Simulation summary

Ta4CoGe (P4/mcc) by DFT (r2SCAN) -> E_hull 32 meV/atom, energy of cohesion 7.04 eV atom⁻¹, total density of states (TDOS) at EF 0.59 per eV per atom, bare Sommerfeld coefficient 8.34 mJ/(mol K²), crystallographic density Dx 14.66 g cm⁻³, spin-orbit-corrected formation energy per atom -0.315 eV atom⁻¹
TlIn2PaSe4 (P2/m) by r2SCAN+rVV10 -> E_hull 104 meV/atom, energy of cohesion 4.02 eV atom⁻¹, total density of states (TDOS) at EF 0.38 per eV per atom, bare Sommerfeld coefficient 7.20 mJ/(mol K²), crystallographic density Dx 7.07 g cm⁻³, spin-orbit-corrected formation energy per atom -0.840 eV atom⁻¹
AgCoY4 (C2/c, monoclinic), (100) surface, 4.1 Å film by PBEsol+DMFT -> Sommerfeld coefficient γ 22.770 mJ/(mol K²)
AlAuPdZr (P6_3mc, hexagonal) by DFT (r2SCAN) -> E_hull 46 meV/atom, energy of cohesion 4.96 eV atom⁻¹, total density of states (TDOS) at EF 0.63 per eV per atom, bare Sommerfeld coefficient 5.96 mJ/(mol K²), crystallographic density Dx 9.89 g cm⁻³, spin-orbit-corrected formation energy per atom -0.785 eV atom⁻¹
Bi2RhZr3Hf3 (P-62m, hexagonal) by DFT (r2SCAN) -> E_hull 0.0 meV/atom, energy of cohesion 5.63 eV atom⁻¹, total density of states (TDOS) at EF 0.60 per eV per atom, bare Sommerfeld coefficient 12.78 mJ/(mol K²), crystallographic density Dx 11.06 g cm⁻³, spin-orbit-corrected formation energy per atom -0.479 eV atom⁻¹
Cu3RbS2 (C2/m, monoclinic) by DFT (r2SCAN) -> phonon contribution to the entropy (T = 50 K) 38.4 J/(mol K), phonon contribution to the entropy (T = 100 K) 96.6 J/(mol K), phonon contribution to the entropy (T = 200 K) 180.0 J/(mol K), phonon contribution to the entropy (T = 298 K) 234.6 J/(mol K), phonon contribution to the entropy (T = 600 K) 336.6 J/(mol K), phonon contribution to the entropy (T = 1000 K) 412.2 J/(mol K)
ZnNi6Sc12 (Im-3, cubic) by DFT (r2SCAN) -> E_hull 37 meV/atom, energy of cohesion 4.41 eV atom⁻¹, total density of states (TDOS) at EF 0.93 per eV per atom, bare Sommerfeld coefficient 41.6 mJ/(mol K²), crystallographic density Dx 4.43 g cm⁻³
Al5Ru6W (Cmmm, orthorhombic) by DFT (r2SCAN) -> E_hull 0.0 meV/atom, energy of cohesion 6.00 eV atom⁻¹, total density of states (TDOS) at EF 0.52 per eV per atom, bare Sommerfeld coefficient 14.8 mJ/(mol K²), crystallographic density Dx 9.46 g cm⁻³, spin-orbit-corrected formation energy per atom -0.685 eV atom⁻¹
Pb2Rh3Se2 (R-3m, rhombohedral) by DFT (r2SCAN) -> E_hull 0.0 meV/atom, energy of cohesion 4.25 eV atom⁻¹, total density of states (TDOS) at EF 0.41 per eV per atom, bare Sommerfeld coefficient 6.79 mJ/(mol K²), crystallographic density Dx 10.42 g cm⁻³, spin-orbit-corrected formation energy per atom -0.352 eV atom⁻¹; vs experiment: density 10.76 g/cm³ (X-ray density)
SnIn2Mg6 (P4_2/mnm, tetragonal) by DFT (r2SCAN) -> E_hull 80 meV/atom, energy of cohesion 2.13 eV atom⁻¹, total density of states (TDOS) at EF 0.43 per eV per atom, bare Sommerfeld coefficient 9.18 mJ/(mol K²), crystallographic density Dx 4.00 g cm⁻³, spin-orbit-corrected formation energy per atom -0.094 eV atom⁻¹
CrIn2S4 (Imma, orthorhombic) by DFT (r2SCAN) -> phonon contribution to the entropy (T = 50 K) 23.8 J/(mol K), phonon contribution to the entropy (T = 100 K) 71.4 J/(mol K), phonon contribution to the entropy (T = 200 K) 157.5 J/(mol K), phonon contribution to the entropy (T = 298 K) 219.1 J/(mol K), phonon contribution to the entropy (T = 600 K) 335.3 J/(mol K), phonon contribution to the entropy (T = 1000 K) 423.5 J/(mol K)
ZnPdZr6 (I4/mmm, tetragonal) by DFT (r2SCAN) -> E_hull 31 meV/atom, energy of cohesion 5.20 eV atom⁻¹, total density of states (TDOS) at EF 0.59 per eV per atom, bare Sommerfeld coefficient 11.20 mJ/(mol K²), crystallographic density Dx 7.14 g cm⁻³
Ru5GaAl4 (P4/mmm) by DFT (r2SCAN) -> E_hull 2 meV/atom, energy of cohesion 5.51 eV atom⁻¹, total density of states (TDOS) at EF 0.78 per eV per atom, bare Sommerfeld coefficient 18.4 mJ/(mol K²), crystallographic density Dx 8.52 g cm⁻³
Pb2BeMgAs4 (I-4, tetragonal) by DFT (r2SCAN) -> lowest optical phonon frequency at Γ (imaginary shown as negative) 52.48 cm-1, average linear CTE at room temperature 5.720 10⁻⁶/K, thermodynamic Grüneisen parameter γth at room temperature 0.633, constant-pressure heat capacity (Cp) at room temperature 183.44 J/(mol K), S at 298.15 K 281.60 J/(mol K)
InIrY4 (F-43m, cubic) by DFT (r2SCAN) -> E_hull 7 meV/atom, energy of cohesion 4.99 eV atom⁻¹, total density of states (TDOS) at EF 0.55 per eV per atom, bare Sommerfeld coefficient 7.74 mJ/(mol K²), crystallographic density Dx 6.87 g cm⁻³, spin-orbit-corrected formation energy per atom -0.649 eV atom⁻¹
Al2Zn3 (R-3m, rhombohedral) by DFT (r2SCAN) -> E_hull 26 meV/atom, energy of cohesion 2.29 eV atom⁻¹, total density of states (TDOS) at EF 0.29 per eV per atom, bare Sommerfeld coefficient 3.40 mJ/(mol K²), crystallographic density Dx 5.52 g cm⁻³
YSr5S6 (C2/m, monoclinic) by r2SCAN+rVV10 -> E_hull 26 meV/atom, energy of cohesion 5.14 eV atom⁻¹, total density of states (TDOS) at EF 0.20 per eV per atom, bare Sommerfeld coefficient 5.6 mJ/(mol K²), crystallographic density Dx 3.86 g cm⁻³
Zr2TiN (Immm, orthorhombic) by PBEsol+DMFT -> Sommerfeld coefficient γ 7.872 mJ/(mol K²)
Rh2AuSe4 (Fd-3m, cubic) by DFT (r2SCAN) -> E_hull 33 meV/atom, energy of cohesion 3.90 eV atom⁻¹, total density of states (TDOS) at EF 0.62 per eV per atom, bare Sommerfeld coefficient 10.29 mJ/(mol K²), crystallographic density Dx 8.17 g cm⁻³, spin-orbit-corrected formation energy per atom -0.412 eV atom⁻¹
NiNb2S4Se2 (C2/m), sheet, 1 layer by PBEsol+DMFT -> Sommerfeld coefficient γ 4.500 mJ/(mol K²)
In5Au6 (Cmmm, orthorhombic) by DFT (r2SCAN) -> E_hull 45 meV/atom, energy of cohesion 3.17 eV atom⁻¹, total density of states (TDOS) at EF 0.34 per eV per atom, bare Sommerfeld coefficient 8.9 mJ/(mol K²), crystallographic density Dx 12.47 g cm⁻³, spin-orbit-corrected formation energy per atom -0.211 eV atom⁻¹
IrNi3Ge2 (Pmc2_1, orthorhombic) by DFT (r2SCAN) -> E_hull 32 meV/atom, energy of cohesion 5.05 eV atom⁻¹, total density of states (TDOS) at EF 0.30 per eV per atom, bare Sommerfeld coefficient 4.20 mJ/(mol K²), crystallographic density Dx 11.48 g cm⁻³, spin-orbit-corrected formation energy per atom -0.235 eV atom⁻¹
Zn5Ag7Ba (Imm2, orthorhombic) by DFT (r2SCAN) -> E_hull 39 meV/atom, energy of cohesion 2.37 eV atom⁻¹, total density of states (TDOS) at EF 0.34 per eV per atom, bare Sommerfeld coefficient 10.4 mJ/(mol K²), crystallographic density Dx 8.57 g cm⁻³
SnY4GeN (Cmcm, orthorhombic) by DFT (r2SCAN) -> E_hull 93 meV/atom, energy of cohesion 5.19 eV atom⁻¹, total density of states (TDOS) at EF 0.69 per eV per atom, bare Sommerfeld coefficient 11.41 mJ/(mol K²), crystallographic density Dx 5.55 g cm⁻³, spin-orbit-corrected formation energy per atom -1.136 eV atom⁻¹
Rh2RuHf3 (P4/mmm, tetragonal) by PBEsol+DMFT -> Sommerfeld coefficient γ 11.322 mJ/(mol K²)
CuMnHf2 (P4/mmm, tetragonal) by DFT (r2SCAN) -> E_hull 81 meV/atom, energy of cohesion 5.05 eV atom⁻¹, total density of states (TDOS) at EF 0.71 per eV per atom, bare Sommerfeld coefficient 6.68 mJ/(mol K²), crystallographic density Dx 11.41 g cm⁻³, spin-orbit-corrected formation energy per atom -0.102 eV atom⁻¹
SnGa2In9 (P4/mmm, tetragonal) by DFT (r2SCAN) -> energy of cohesion 2.48 eV atom⁻¹, total density of states (TDOS) at EF 0.43 per eV per atom, bare Sommerfeld coefficient 12.2 mJ/(mol K²), crystallographic density Dx 7.13 g cm⁻³, spin-orbit-corrected formation energy per atom 0.061 eV atom⁻¹
AlRu3Ti2 (P4/mmm, tetragonal) by DFT (r2SCAN) -> E_hull 11 meV/atom, energy of cohesion 6.15 eV atom⁻¹, total density of states (TDOS) at EF 0.42 per eV per atom, bare Sommerfeld coefficient 5.88 mJ/(mol K²), crystallographic density Dx 8.40 g cm⁻³
AgP2O6 (Cmcm, orthorhombic) by DFT (r2SCAN) -> phonon contribution to the entropy (T = 50 K) 13.5 J/(mol K), phonon contribution to the entropy (T = 100 K) 43.2 J/(mol K), phonon contribution to the entropy (T = 200 K) 102.6 J/(mol K), phonon contribution to the entropy (T = 298 K) 153.9 J/(mol K), phonon contribution to the entropy (T = 600 K) 273.6 J/(mol K), phonon contribution to the entropy (T = 1000 K) 377.1 J/(mol K)
Cu2Pd8Mg (C2/m, monoclinic) by DFT (r2SCAN) -> E_hull 18 meV/atom, energy of cohesion 4.06 eV atom⁻¹, total density of states (TDOS) at EF 0.96 per eV per atom, bare Sommerfeld coefficient 25.0 mJ/(mol K²), crystallographic density Dx 10.49 g cm⁻³
CeIBr (P6_3/mmc, hexagonal) by r2SCAN+rVV10 -> E_hull 39 meV/atom, energy of cohesion 4.15 eV atom⁻¹, total density of states (TDOS) at EF 0.30 per eV per atom, bare Sommerfeld coefficient 2.13 mJ/(mol K²), crystallographic density Dx 5.32 g cm⁻³
ordered YZnIn0.5Al0.5 (Cm, monoclinic) by DFT (r2SCAN) -> E_hull 30 meV/atom, energy of cohesion 3.39 eV atom⁻¹, total density of states (TDOS) at EF 0.47 per eV per atom, bare Sommerfeld coefficient 3.33 mJ/(mol K²), crystallographic density Dx 5.77 g cm⁻³